Simulation summary

| crystal | symmetry | functional | result |
|---|---|---|---|
| β-LiZnPO4·H2O | - | r2SCAN shifted to the HSE06 gap | a-axis refractive index at 589 nm 1.57; index of refraction for b-polarized light (589 nm) 1.58; refractive index n_c at 589 nm 1.57 |
| tetragonal TlRbI2 | P4/mmm | r2SCAN+rVV10 shifted to the HSE06 gap | RI at 589 nm (polarization ⊥ c) 2.34; refractive index n_c at 589 nm 2.32 |
| tavorite Li2FeVP2O8F2 | - | r2SCAN+U shifted to the HSE06 gap | refractive index at 589 nm at 19° to the c axis 1.72; refractive index at 589 nm in a direction 9° from the b axis 1.80; principal refractive index at 589 nm (34° from a) 1.81 |
| monoclinic Li3Cs2Br5 | C2/m | r2SCAN+rVV10 shifted to the HSE06 gap | refractive index at 589 nm at 4° to the c axis 1.73; index of refraction for b-polarized light (589 nm) 1.73; refractive index at 589 nm for light polarized almost perpendicular to the bc plane 1.74 |
| monoclinic Ti2CuO5 | C2/c | r2SCAN shifted to the HSE06 gap | refractive index at 589 nm at 50° to the c axis 2.28; index of refraction for b-polarized light (589 nm) 2.34; principal refractive index at 589 nm (32° from a) 2.35 |
| orthorhombic Hg3Nb2SO4F10 | Fdd2 | r2SCAN+rVV10 shifted to the HSE06 gap | a-axis refractive index at 589 nm 2.11; index of refraction for b-polarized light (589 nm) 2.12; refractive index n_c at 589 nm 1.80 |
| triclinic C8H14AgNO5S | P-1 | r2SCAN+rVV10 shifted to the HSE06 gap | refractive index at 589 nm in a direction 26° from the b axis 1.62; principal refractive index at 589 nm (26° from a) 1.82; refractive index at 589 nm at 4° to the c axis 1.89 |
| Cs3LiCo2Br8 | P-3m1 | r2SCAN+U+rVV10 shifted to the HSE06 gap | RI at 589 nm (polarization ⊥ c) 1.76; refractive index n_c at 589 nm 1.79 |
| monoclinic C10H9Br4N3Pt | P2_1/m | r2SCAN+rVV10 shifted to the HSE06 gap | principal refractive index at 589 nm (24° from a) 2.08; index of refraction for b-polarized light (589 nm) 2.25; refractive index at 589 nm at 46° to the c axis 2.82 |
| monoclinic Mo3TiSr4O12 | P2/m | r2SCAN+U shifted to the HSE06 gap | refractive index at 589 nm at 41° to the c axis 1.23; principal refractive index at 589 nm (41° from a) 2.46; index of refraction for b-polarized light (589 nm) 2.62 |
| orthorhombic WIn2Ba3O9 | Immm | r2SCAN shifted to the HSE06 gap | a-axis refractive index at 589 nm 2.12; index of refraction for b-polarized light (589 nm) 2.13; refractive index n_c at 589 nm 2.12 |
| CeSeF | P4/nmm | r2SCAN shifted to the HSE06 gap | RI at 589 nm (polarization ⊥ c) 2.67; refractive index n_c at 589 nm 2.34 |
| monoclinic SrGeP2O8 | C2/m | r2SCAN shifted to the HSE06 gap | refractive index at 589 nm for light polarized almost perpendicular to the bc plane 1.65; index of refraction for b-polarized light (589 nm) 1.66; refractive index at 589 nm at 7° to the c axis 1.69 |
| tetragonal CdMgCaF6 | P4_2nm | r2SCAN shifted to the HSE06 gap | RI at 589 nm (polarization ⊥ c) 1.44; refractive index n_c at 589 nm 1.46 |
| orthorhombic CuK3Ge4 | Pmmn | r2SCAN shifted to the HSE06 gap | a-axis refractive index at 589 nm 3.61; index of refraction for b-polarized light (589 nm) 3.20; refractive index n_c at 589 nm 4.47 |